monoclinic AlAuSe₂ [P2/c, No. 13] by DFT (r2SCAN) → ΔH_f -0.60 eV per atom
orthorhombic Sr₄SiGeO₈ [Cmmm, No. 65] by DFT (r2SCAN) → ΔH_f -2.91 eV per atom
orthorhombic Hg₂CdS₃ [Cmc2₁, No. 36] by DFT (r2SCAN) → ΔH_f -0.42 eV per atom
Ba2Sr2SbBiO [Cm], 2 + 2 superlattice by DFT (r2SCAN) → ΔH_f -1.76 eV per atom
monoclinic InCuSrS₃ [P2₁/m, No. 11] by DFT-PBEsol → ΔH_f -1.05 eV per atom
MgAgZn2Te4 [Ama2] by vdW-DF-cx (remark: doubtful: it includes the strain energy of another functional's geometry) → ΔH_f -0.33 eV per atom
hexagonal TiHfCSb [P6̄m2, No. 187] by r2SCAN-L → ΔH_f -0.76 eV per atom
orthorhombic Zn₂Au [Cmcm, No. 63] by DFT (r2SCAN) → ΔH_f -0.19 eV per atom